Compound; Symmetry; Theory; Magnetic moment [Bohr magnetons per atom]
Pu2AsI2; P-3m1; r2SCAN+rVV10; 2.20